First-principles data

Sr3TiSn2O9 in P-3m1; r2SCAN-L; cell volume V: 195.3 Å³; number of formula units Z: 1
AgINi$_2$O$_6$ in R3, rhombohedral; r2SCAN+U; cell volume V (hexagonal axes, Z = 3): 346.8 Å³
Zn3BeS4 in I-42m; r2SCAN+rVV10; unit cell volume (16 atoms): 288.0 Å³; volume per atom: 18.00 Å³
MnO$_3$Pb in R$\bar{3}$, rhombohedral; HSE (remark: doubtful: it relaxed to a cell whose proportions differ from the given one's by over 8%); cell volume V (hexagonal axes): 523.2 Å³; number of atoms in the cell: 30; volume per atom: 17.44 Å³
CoFeIr$_4$ in Cmc2$_1$, orthorhombic; r²SCAN; unit cell volume (Z = 4): 322.6 Å³
Pb4SnTe5 in R-3m; GFN1-xTB (tight binding); unit cell volume (hexagonal axes): 874.5 Å³; number of atoms in the cell: 30
YbNiAl in P-62m; r²SCAN; conventional cell volume: 157.5 Å³; number of atoms in the cell: 9
SrCaYAgSe4 in P2/m; vdW-DF; volume of the unit cell: 224.1 Å³; number of atoms in the cell: 8
Pb$_2$SSe$_2$Zn in Imm2, orthorhombic; GGA-PBEsol; volume of the conventional unit cell: 288.0 Å³; number of atoms in the cell: 12
AuIn in Pm$\bar{3}$m, cubic; GGA-PBE; volume of the unit cell (2 atoms): 43.14 Å³
PbCdSnTe3 in Cm; GGA-PBEsol; volume of the conventional unit cell (24 atoms): 731.4 Å³
SrLaIr2P2 in P-3m1; GGA-PBEsol; cell volume V: 124.2 Å³; number of atoms in the cell: 6
alpha-strontium pyrovanadate; r²SCAN; cell volume V (44 atoms): 639.8 Å³
AuC$_8$Ca$_2$ in R$\bar{3}$m, rhombohedral; r²SCAN; volume of the unit cell (hexagonal axes): 468.9 Å³; number of atoms in the cell: 33
K$_2$Pu$_2$Se$_6$Zr in C2/m, monoclinic; r2SCAN+rVV10; volume of the conventional unit cell: 676.9 Å³; number of formula units Z: 2
Sn2Ge2Se2STe in Pm; DFT-LDA; volume of the conventional unit cell (8 atoms): 195.2 Å³
ordered Cd$_{0.25}$Hg$_{0.25}$Zn$_{0.5}$Te in Pm, monoclinic; HSE; cell volume: 255.8 Å³; number of atoms in the cell: 8
ClKORb$_2$ in Cmcm, orthorhombic; r2SCAN+D4; cell volume: 574.8 Å³; number of formula units Z: 4; volume per atom: 28.74 Å³
Mn$_3$P$_2$Sc in C2/m, monoclinic; r²SCAN; volume of the unit cell: 492.8 Å³; number of atoms in the cell: 36
NaEr4Ge4 in Pnma; r²SCAN; volume of the conventional unit cell (36 atoms): 808.2 Å³; volume per atom: 22.45 Å³
CsCu2TaSe4 in Ama2; r2SCAN+rVV10; unit cell volume (Z = 4): 868.2 Å³
HfNiSi in F$\bar{4}$3m, cubic; GGA-PBEsol; volume of the conventional unit cell (12 atoms): 187.2 Å³
FeTa$_5$ in P4/mmm, tetragonal; r²SCAN; volume of the conventional unit cell: 101.4 Å³; number of formula units Z: 1
Mo2CrSi6 in C222; BEEF-vdW; unit cell volume (Z = 2): 233.8 Å³